DFT results

compound & symmetry & functional & result \\
\hline
ZrTa2VS8 & P2/m & r²SCAN+D3(BJ) & unit-cell volume 239.6 Å³; number of atoms in the cell 12 \\
Cu1 O1 S1 Sr1 & Pmmm, #47 & MACE-MPA-0 (machine-learned potential) & unit-cell volume (Z = 1) 74.01 Å³ \\
Ni12 Sb2 Sn3 & I4mm, #107 & r²SCAN & volume of the conventional unit cell (34 atoms) 468.5 Å³ \\
Ba2CaSe3 & Fddd & r²SCAN+rVV10 & volume of the unit cell (96 atoms) 3122 Å³ \\